DFT results

r2SCAN+rVV10 run on BeMnSrAs2 [P4/nmm] finished: unit cell volume = 198.8 Å³, number of atoms in the cell = 10
DFT-PBE run on chromium disilicide [Fm-3m] finished: unit-cell volume (12 atoms) = 184.7 Å³
rSCAN run on GaPtHfLi [F-43m] finished: unit cell volume (Z = 4) = 245.4 Å³
DFT-PBEsol run on GaIn3P4 [P3m1] finished: unit cell volume = 192.4 Å³, number of formula units Z = 1
DFT (r2SCAN) run on Au4Al2Sn [R-3m] finished: unit cell volume (hexagonal axes) = 807.2 Å³, number of formula units Z = 6
r2SCAN+U+rVV10 run on cobaltous chromate [R-3] finished: volume of the conventional unit cell (hexagonal axes, Z = 6) = 587.5 Å³
DFT-PBEsol run on B2SbAs [P-4m2] finished: volume of the conventional unit cell (12 atoms) = 188.8 Å³
PET-MAD-S 1.6 (machine-learned potential) run on CuMoTiZr [F-43m] finished: unit cell volume (16 atoms) = 261.0 Å³
MS-PBEl run on B3AlP2Sb2 [P3m1] finished: unit-cell volume (Z = 1) = 133.2 Å³
DFT (r2SCAN) run on ZnPbSbF [P4/nmm] finished: volume of the unit cell = 174.3 Å³, number of atoms in the cell = 8
DFT (r2SCAN) run on thorium monoantimonide [Fm-3m] finished: volume of the conventional unit cell (8 atoms) = 259.1 Å³
MACE-MPA-0 (machine-learned potential) run on Ti2CGe MAX phase [P63/mmc] finished: cell volume V (8 atoms) = 107.0 Å³